DFT results

r2SCAN+rVV10 run on Fm-3m PrN(100) on Ia-3 Lu2O3(100) finished: W_sep = 1.30 J m⁻², minimum interfacial distance = 2.20 Å, interfacial dipole shift = 0.04 eV
r2SCAN+rVV10 with HSE06 band edges run on YPO4(110) (I41/amd)/Na2HgO2(001) (I4/mmm) heterointerface finished: valence-band edge of YPO4 above that of Na2HgO2 = -2.16 eV, conduction-band edge of YPO4 above that of Na2HgO2 = 2.92 eV
r2SCAN+rVV10 run on amorphous gallium tin oxide (Sn/(Ga+Sn) = 0.11) (remark: a learned potential made the glass) finished: mean Born effective charge (BEC) on gallium atoms = 2.99 e, mean Born effective charge (BEC) on oxygen atoms = -1.99 e, mean Born effective charge (BEC) on tin atoms = 3.98 e
optB88-vdW run on SrMn2Te3 (P-3m1) (remark: not the ground state) finished: atomic volume = 29 A^3/atom
rVV10 run on Hf4Si3GeS4 (I-42m), on the lattice of Nb4Si3GeS4 finished: minimum optical phonon frequency ω_min at the Γ point (imaginary modes negative) = 103.7 1/cm
r2SCAN run on Au6ZnBi (P4/mmm) finished: electronic density of states at the Fermi level N(E_F) = 0.39 per eV per atom
r2SCAN+rVV10 run on TeSe2 (01-18) (R-3m), Se termination above Te, from the bulk band edges finished: surface electron affinity (EA) = 4.9 eV
r2SCAN run on Sc2InN (P63/mmc) finished: imaginary part of the interband dielectric function at 0.5 eV = 28, imaginary part of the interband dielectric function at 0.75 eV = 26, imaginary part of the interband dielectric function at 1 eV = 16, imaginary part of the interband dielectric function at 1.25 eV = 10, imaginary part of the interband dielectric function at 1.5 eV = 13, imaginary part of the interband dielectric function at 2 eV = 13
HSE06 with spin–orbit coupling run on Ba2Bi2S5 (C2/m), p-type carriers finished: thermoelectric power at 900 K and a carrier density of 1e+18 cm⁻³ = 700 μV K⁻¹, thermoelectric power at 900 K and a carrier density of 1e+19 cm⁻³ = 507 μV K⁻¹, thermoelectric power at 900 K and a carrier density of 1e+20 cm⁻³ = 315 μV K⁻¹, thermoelectric power at 900 K and a carrier density of 1e+21 cm⁻³ = 146 μV K⁻¹
r2SCAN with HSE06 band edges run on orthorhombic perovskite strontium stannate (Pnma), Sn self-interstitial (remark: further charges may be stable) finished: 0–0 transition energy for hole capture starting from charge state +2 = 2.01 eV, lattice relaxation energy for hole capture by the +2 charge state = 1.04 eV, luminescence band maximum for radiative capture of a hole by the defect with charge +2 = 0.97 eV, emission linewidth at 300 K for hole capture by the +2 charge state = 0.62 eV
HSE06 run on CsTl5O8 (C2/m) finished: computed band gap = 1.2 eV
r2SCAN run on VRuPd (Cmc21) finished: real permittivity ε′ at 633 nm = -3.2, imaginary dielectric function ε_2(633 nm) = 40